r2SCAN, harmonic run on AlTeY2 in No. 63 finished: high-to-low edge ratio of the lowest-lying vibrational band gap at the r2SCAN level (1 if no gap opens) = 1.15, zero-point energy E_ZP from r2SCAN phonons = 27.7 meV atom⁻¹, vibrational entropy S_vib at 298 K (r2SCAN) = 145.6 J/(mol K)
r2SCAN+U run on Ba3CaFe2O9 in No. 194 finished: phonon entropy S_ph(50 K) = 30 J/(mol K), phonon entropy S_ph(100 K) = 99 J/(mol K), phonon entropy S_ph(200 K) = 234 J/(mol K), phonon entropy S_ph(298 K) = 344 J/(mol K), phonon entropy S_ph(600 K) = 574 J/(mol K), phonon entropy S_ph(1000 K) = 758 J/(mol K)
r2SCAN meta-GGA run on Sr4CuIn3 in Pmm2 finished: ΔE_hull = 53 meV atom⁻¹, atomization energy per atom = 2.68 eV atom⁻¹, DOS(E_F) = 0.58 per eV per atom, bare electronic specific heat coefficient γ = 10.88 mJ/(mol K²), D_calc = 4.57 g/cm3
r2SCAN+rVV10 run on BiPbRb in No. 44 finished: ΔE_hull = 0.0 meV atom⁻¹, atomization energy per atom = 2.54 eV atom⁻¹, DOS(E_F) = 0.19 per eV per atom, bare electronic specific heat coefficient γ = 1.32 mJ/(mol K²), D_calc = 7.45 g/cm3, ΔE_f with SOC = -0.399 eV atom⁻¹
r2SCAN meta-GGA run on Se6SnTa3 in No. 193 finished: ΔE_hull = 7 meV atom⁻¹, atomization energy per atom = 5.08 eV atom⁻¹, DOS(E_F) = 0.30 per eV per atom, bare electronic specific heat coefficient γ = 7.1 mJ/(mol K²), D_calc = 7.88 g/cm3, ΔE_f with SOC = -0.840 eV atom⁻¹
r2SCAN+rVV10 run on NbSe4Te2W2 in No. 156 finished: ΔE_hull = 77 meV atom⁻¹, atomization energy per atom = 4.89 eV atom⁻¹, DOS(E_F) = 0.19 per eV per atom, bare electronic specific heat coefficient γ = 4.05 mJ/(mol K²), D_calc = 8.19 g/cm3, ΔE_f with SOC = -0.497 eV atom⁻¹
PET-MAD, by thermodynamic integration run on alpha-SiZr in No. 62 finished: melting point predicted by a universal machine-learning interatomic potential = 2680 K, ΔH_fus (uMLIP) = 97.4 kJ/mol, ΔV_fus/V from a universal MLIP = 8.7 %; vs lab value: SiZr (phase not stated): melting point = 2150 °C
r2SCAN+rVV10 run on CuAu-ordered CuInSe2 finished: phonon entropy S_ph(50 K) = 27.2 J/(mol K), phonon entropy S_ph(100 K) = 65.2 J/(mol K), phonon entropy S_ph(200 K) = 122.0 J/(mol K), phonon entropy S_ph(298 K) = 159.2 J/(mol K), phonon entropy S_ph(600 K) = 227.6 J/(mol K), phonon entropy S_ph(1000 K) = 278.0 J/(mol K); vs lab value: CuInSe2 (I-42d): standard entropy = 163 J/(mol K) (298 K, EMF)